Simulation summary

Cd₂MgS₃ (Immm, No. 71) by HSE06 => volume of the conventional unit cell (Z = 2) 233.5 Å³, volume per atom 19.46 Å³
AuTa₅ (Cmmm, No. 65) by GGA-PBEsol => volume of the conventional unit cell (12 atoms) 209.2 Å³, volume per atom 17.44 Å³